DFT results

## ReO3-type ScF<sub>3</sub>, hafnium dopant on a scandium site (Hf<sub>Sc</sub>)
r2SCAN with HSE06 band edges results
remark: further charges may be stable
FWHM at 300 K of the luminescence from hole capture by a centre of charge 0: 0.84 eV

## trigonal Li<sub>2</sub>HfF<sub>6</sub> (P-31m, trigonal), lithium self-interstitial (Li<sub>i</sub>)
r2SCAN with HSE06 band edges results
FWHM at 300 K of the luminescence from hole capture by a centre of charge 0: 0.64 eV

## orthorhombic InGaS<sub>3</sub> (Cmc2<sub>1</sub>, orthorhombic), nitrogen dopant on a sulfur site (N<sub>S</sub>), site 4a at 0 0.28 0.24
r2SCAN+rVV10 with HSE06 band edges results
PL band width W(300 K) for electron capture by the 0 state: 0.36 eV

## triclinic Rb<sub>2</sub>In<sub>2</sub>(Te<sub>4</sub>O<sub>10</sub>)(TeO<sub>3</sub>)<sub>2</sub> (P-1, triclinic), fluorine dopant on an oxygen site (F<sub>O</sub>), site 2i at 0.27 0.89 0.15
r2SCAN with HSE06 band edges results
remark: further charges may be stable
FWHM at 300 K of the luminescence from hole capture by a centre of charge -1: 0.60 eV

## tetragonal CaAg<sub>2</sub>O<sub>4</sub> (I4<sub>1</sub>/a, tetragonal), silver self-interstitial (Ag<sub>i</sub>)
r2SCAN with HSE06 band edges results
remark: further charges may be stable
FWHM at 300 K of the luminescence from hole capture by a centre of charge +1: 0.31 eV

## monoclinic Y<sub>2</sub>(CN<sub>2</sub>)<sub>3</sub> (C2/m, monoclinic), interstitial copper atom (Cu<sub>i</sub>)
r2SCAN with HSE06 band edges results
FWHM at 300 K of the luminescence from hole capture by a centre of charge 0: 0.46 eV

## Ba2TiO4 (P21/c), O vacancy, site 4e at 0.33 0.24 0.81
HSE results
FWHM at 300 K of the luminescence from hole capture by a centre of charge +1: 0.78 eV

## matlockite-type SrClF, antisite chlorine on the fluorine sublattice (Cl<sub>F</sub>)
r2SCAN with HSE06 band edges results
remark: further charges may be stable
PL band width W(300 K) for electron capture by the +1 state: 0.70 eV

## rhombohedral KScO<sub>2</sub> (R-3m, rhombohedral), antisite potassium on the scandium sublattice (K<sub>Sc</sub>)
r2SCAN with HSE06 band edges results
remark: further charges may be stable
PL band width W(300 K) for electron capture by the -1 state: 0.64 eV

## Y3CuGeS7 (P63), Y vacancy
r2SCAN with HSE06 band edges results
PL band width W(300 K) for electron capture by the -2 state: 0.34 eV

## wurtzite CdS (P63mc), interstitial Cd
DD-RSH-CAM results
remark: further charges may be stable
FWHM at 300 K of the luminescence from hole capture by a centre of charge +1: 0.43 eV

## tetragonal ordered Cd<sub>0.5</sub>Zn<sub>0.5</sub>S (P-4m2, tetragonal), nickel dopant on a zinc site (Ni<sub>Zn</sub>)
r2SCAN with HSE06 band edges results
PL band width W(300 K) for electron capture by the +1 state: 0.33 eV

## rhombohedral CdGaSbS (R3m, rhombohedral), gallium-site vacancy (V<sub>Ga</sub>)
r2SCAN+rVV10 with HSE06 band edges results
remark: further charges may be stable
FWHM at 300 K of the luminescence from hole capture by a centre of charge -2: 0.22 eV

## Ba(AsF6)F (P-1), K on Ba's site
r2SCAN with HSE06 band edges results
PL band width W(300 K) for electron capture by the 0 state: 1.03 eV

## Al4CO4 (Cmc21), C vacancy
r2SCAN with HSE06 band edges results
remark: further charges may be stable
PL band width W(300 K) for electron capture by the +2 state: 0.69 eV

## orthorhombic MgSn<sub>2</sub>O<sub>5</sub> (Cmcm, orthorhombic), cerium dopant on a magnesium site (Ce<sub>Mg</sub>)
r2SCAN with HSE06 band edges results
remark: further charges may be stable
FWHM at 300 K of the luminescence from hole capture by a centre of charge +1: 0.57 eV

## ferroelectric LiNbO<sub>3</sub>, chromium dopant on a lithium site (Cr<sub>Li</sub>)
DD-RSH-CAM results
remark: further charges may be stable
PL band width W(300 K) for electron capture by the +3 state: 0.75 eV

## hexagonal Er<sub>3</sub>CuSnS<sub>7</sub> (P6<sub>3</sub>, hexagonal), magnesium dopant on an erbium site (Mg<sub>Er</sub>)
r2SCAN with HSE06 band edges results
remark: further charges may be stable
PL band width W(300 K) for electron capture by the 0 state: 0.34 eV

## MgCd2S3 (Imm2), Cd on S's site, site 2b at 0 0.5 0.27
r2SCAN with HSE06 band edges results
PL band width W(300 K) for electron capture by the +3 state: 0.45 eV

## rhombohedral La<sub>2</sub>MgNiO<sub>6</sub> (R-3, rhombohedral), nickel-site vacancy (V<sub>Ni</sub>)
r2SCAN with HSE06 band edges results
remark: further charges may be stable
PL band width W(300 K) for electron capture by the -1 state: 0.45 eV

## K3Na2SnP3 (Cmce), P vacancy, site 16g at 0.16 0.22 0.6
r2SCAN+rVV10 with HSE06 band edges results
remark: further charges may be stable
FWHM at 300 K of the luminescence from hole capture by a centre of charge 0: 0.28 eV

## Y2WO6 (P212121), interstitial H
r2SCAN with HSE06 band edges results
FWHM at 300 K of the luminescence from hole capture by a centre of charge 0: 0.68 eV

## rhombohedral ZnInGaO<sub>4</sub> (R3m, rhombohedral), bismuth dopant on a gallium site (Bi<sub>Ga</sub>)
DD-RSH-CAM results
remark: further charges may be stable
PL band width W(300 K) for electron capture by the +2 state: 0.71 eV

## CaVAsO6 (P-31c), O vacancy
r2SCAN with HSE06 band edges results
remark: further charges may be stable; By its imaginary polar vibration the perfect crystal would distort at 0 K, and these numbers are for the undistorted form
FWHM at 300 K of the luminescence from hole capture by a centre of charge +1: 0.56 eV

## Ca4NiO6 (R-3c), Y on Ca's site, site 18e at 0.37 0 0.25
r2SCAN with HSE06 band edges results
remark: further charges may be stable
FWHM at 300 K of the luminescence from hole capture by a centre of charge 0: 0.53 eV

## CdZnSe2 (Cm), F on Se's site, site 2a at 0.44 0 0.79
r2SCAN+rVV10 with HSE06 band edges results
FWHM at 300 K of the luminescence from hole capture by a centre of charge -1: 0.43 eV